First-principles data

Sc₃AuGa₃ (No. 44) by DFT-r2SCAN -> formation energy relative to the convex hull 48 meV/atom, E_coh per atom 4.12 eV atom⁻¹, density of states at the Fermi level 0.55 per eV per atom, band-structure Sommerfeld coefficient γ_band 9.03 mJ/(mol K²), density ρ 6.76 g/cm3, spin-orbit-corrected formation energy per atom -0.700 eV atom⁻¹
Y6As3PS2 (C2/m) by DFT-r2SCAN -> formation energy relative to the convex hull 10 meV/atom, E_coh per atom 5.57 eV atom⁻¹, density of states at the Fermi level 0.26 per eV per atom, band-structure Sommerfeld coefficient γ_band 7.3 mJ/(mol K²), density ρ 5.08 g/cm3
Cs2Sn(IO3)6 (R-3) by DFT-r2SCAN -> vibrational entropy at 50 K 100 J/(mol K), vibrational entropy at 100 K 259 J/(mol K), vibrational entropy at 200 K 521 J/(mol K), vibrational entropy at 298 K 718 J/(mol K), vibrational entropy at 600 K 1126 J/(mol K), vibrational entropy at 1000 K 1453 J/(mol K)
Y₇PdSe₅ (No. 63) by r2SCAN+rVV10 -> formation energy relative to the convex hull 13 meV/atom, E_coh per atom 5.44 eV atom⁻¹, density of states at the Fermi level 0.44 per eV per atom, band-structure Sommerfeld coefficient γ_band 13.4 mJ/(mol K²), density ρ 5.83 g/cm3
ScCrP (No. 189) by DFT-r2SCAN -> formation energy relative to the convex hull 151 meV/atom, E_coh per atom 4.61 eV atom⁻¹, density of states at the Fermi level 0.48 per eV per atom, band-structure Sommerfeld coefficient γ_band 3.39 mJ/(mol K²), density ρ 4.70 g/cm3
MoCS (No. 36) by PBEsol+DMFT -> linear specific heat coefficient γ 1.551 mJ/(mol K²)
CaPtGe₂Si (No. 107) by DFT-r2SCAN -> formation energy relative to the convex hull 77 meV/atom, E_coh per atom 4.65 eV atom⁻¹, density of states at the Fermi level 0.30 per eV per atom, band-structure Sommerfeld coefficient γ_band 3.50 mJ/(mol K²), density ρ 7.15 g/cm3, spin-orbit-corrected formation energy per atom -0.608 eV atom⁻¹
Cr₃NiSi₄ (No. 146), double counting: fixed, bands: pbesol, kelvin: 600 by PBEsol+DMFT at 600 K with a fixed double counting -> magnetic-ion PDOS normalized to the total DOS at the poorer DMFT gap edge (0 when the gap is absent or determined by a wide band) 0.00 %, electronic heat capacity coefficient by DMFT 28.0 mJ/(mol K²)